Computed values

compound  space group  case  method  frequency of the lowest Γ-point optical mode (negative values denote imaginary frequencies) [1/cm]
Pb4CGe3  P-4m2  +3% biaxial strain in the (001) plane, other dimensions held  rev-vdW-DF2  25.48